First-principles data

| crystal | space group | functional | remark | magnetic moment [μB per formula unit] |
|---|---|---|---|---|
| NiCo6Ge | P-6m2 | PBEsol+SOC | another spin order may be lower | 9.14 |
| Cs₂PuBr₄F₂ | P-1 | r2SCAN+U | - | 4.00 |